Computed values

formula & space group & theory & Fröhlich polaron coupling constant α$_e$ of conduction-band electrons & E$_b$ of the large electron polaron [meV] & large-polaron mass m$_{pol}$ (electrons) [mₑ] & optical dielectric constant entering the Fröhlich polaron model & total (electronic + ionic) dielectric constant used for polaron modeling & mean LO-phonon energy E$_{LO}$ [meV] \\
\hline
Er7 In9 O24 & R$\bar{3}$, no. 148 & LDA & 1.10 & 76.6 & 0.367 & 4.42 & 11.8 & 69 \\